{"compound": "CeCoSi3", "space_group": "Fmm2", "method": "r2SCAN+rVV10", "unit cell volume [Å³]": 315.3, "number of atoms in the cell": 20}
{"compound": "C4H4O4N2", "space_group": "P21/c, monoclinic", "method": "r2SCAN+rVV10", "unit cell volume [Å³]": 276.6, "number of formula units Z": 2}
{"compound": "CaIrIn2Ga2", "space_group": "Pmma, orthorhombic", "method": "r2SCAN meta-GGA", "unit cell volume (Z = 2) [Å³]": 247.4}
{"compound": "cubic MoF6", "space_group": "Im-3m", "method": "rev-vdW-DF2", "unit cell volume [Å³]": 259.1, "number of formula units Z": 2, "volume per atom [Å³]": 18.51}
{"compound": "PaAsSe", "space_group": "P4/nmm, tetragonal", "method": "DFT (PBEsol)", "unit cell volume (Z = 2) [Å³]": 128.4}
{"compound": "ZnSiO3", "space_group": "Ibam, orthorhombic", "method": "MACE-MPA-0 (machine-learned potential)", "unit cell volume [Å³]": 580.1, "number of formula units Z": 8}
{"compound": "melilite-type Sr2MgSi2O7", "method": "r2SCAN meta-GGA", "unit cell volume (24 atoms) [Å³]": 331.4, "volume per atom [Å³]": 13.81}
{"compound": "Pd2CuSn", "space_group": "P4/mmm, tetragonal", "method": "HSE06 hybrid DFT", "unit cell volume [Å³]": 61.66, "number of formula units Z": 1, "volume per atom [Å³]": 15.41}
{"compound": "BaAlGeH", "space_group": "P3m1", "method": "DFT (PBEsol)", "unit cell volume [Å³]": 82.57, "number of formula units Z": 1}
{"compound": "hexagonal close-packed La", "method": "r2SCAN+D3(BJ)", "unit cell volume [Å³]": 73.19, "number of atoms in the cell": 2}
{"compound": "K2Be2AsSb", "space_group": "P-6m2", "method": "PBE+D3(BJ)", "unit cell volume [Å³]": 146.2, "number of formula units Z": 1}
{"compound": "Al5AsSb4", "space_group": "Cm", "method": "r2SCAN meta-GGA", "unit cell volume [Å³]": 560.8, "number of formula units Z": 2}
{"compound": "SnSiGe2", "space_group": "P-4m2", "method": "DFT (PBEsol)", "unit cell volume (4 atoms) [Å³]": 98.49, "volume per atom [Å³]": 24.62}
{"compound": "Au3Zn", "space_group": "Pm-3m", "method": "DFT (PBE)", "unit cell volume (4 atoms) [Å³]": 68.57}
{"compound": "Li3Ag2F5", "space_group": "Immm, orthorhombic", "method": "DFT (PBEsol)", "unit cell volume [Å³]": 209.2, "number of atoms in the cell": 20}
{"compound": "Dy2Fe17C3", "space_group": "R-3m, rhombohedral", "method": "r2SCAN meta-GGA", "unit cell volume (hexagonal axes, 66 atoms) [Å³]": 821.0, "volume per atom [Å³]": 12.44}
{"compound": "AgIn2", "space_group": "R-3m", "method": "r2SCAN meta-GGA", "unit cell volume (hexagonal axes, Z = 3) [Å³]": 205.4, "volume per atom [Å³]": 22.83}
{"compound": "TiAuAg2", "space_group": "I4/mmm, tetragonal", "method": "HSE06 hybrid DFT", "remark": "doubtful: it relaxed to a cell whose proportions differ from the given one's by over 8%", "unit cell volume (8 atoms) [Å³]": 141.3}
{"compound": "Rb2Ce2VSe6", "space_group": "C2/m, monoclinic", "method": "r2SCAN+rVV10", "unit cell volume [Å³]": 688.2, "number of atoms in the cell": 22}
{"compound": "Rb2CuAuBr6", "space_group": "I4/mmm, tetragonal", "method": "r2SCAN+rVV10", "unit cell volume (Z = 2) [Å³]": 603.4, "volume per atom [Å³]": 30.17}
{"compound": "Y2InGaAl3As7", "space_group": "Cm, monoclinic", "method": "r2SCAN meta-GGA", "unit cell volume (28 atoms) [Å³]": 740.1, "volume per atom [Å³]": 26.43}
{"compound": "Rh2IrGa8", "space_group": "C2/m", "method": "r2SCAN meta-GGA", "unit cell volume [Å³]": 346.1, "number of formula units Z": 2, "volume per atom [Å³]": 15.73}
{"compound": "YCrO4", "space_group": "I41/a, tetragonal", "method": "DFT (PBEsol)", "unit cell volume (24 atoms) [Å³]": 277.0}
{"compound": "LaCl3", "space_group": "P63/mmc", "method": "PBEsol+D3(BJ)", "unit cell volume [Å³]": 185.3, "number of atoms in the cell": 8, "volume per atom [Å³]": 23.16}